Crystal; Method; Remark; Result
Cr(110) on ZrO2(111) (baddeleyite structure); r2SCAN+rVV10 with HSE06 band edges; -; n-type Schottky barrier height 0.947 eV
N-terminated diamond(100)–VNi2Ga interface; r2SCAN with HSE06 band edges; this method failed its lab check; "n-type Schottky barrier height 3.48 eV; p-type Schottky barrier height 1.82 eV"